Simulation summary

Within rVV10, tetragonal perovskite TiBaO3 is found to have a heat of formation of -3.35 eV/atom. Measurements on it find a formation enthalpy of -394.8 kcal/mol.